First-principles data

When CeB4 (space group P4/mbm) is calculated with HSE06+D3, the total spin moment is 0.9 μB/formula unit.
We ran r²SCAN+rVV10 on Gd3O4 (space group Pnma) and found that its total spin moment is 0.00 μB/formula unit.
We ran r²SCANh on ScInS3 (space group Cmc21) and found that its total spin moment is 0.00 μB/formula unit.
We ran r2SCAN on Co4Ni4N (space group I4/mmm) (remark: another spin order may be lower) and found that its total spin moment is 9.29 μB/formula unit.